Calculated properties

Crystal & Space group & Functional & Remark & Energy given off on taking up solid S [eV per S atom] \\
\hline
Pt2FeAl & I4/mmm, #139 & r2SCAN meta-GGA & the crystal is unstable & 1.19 \\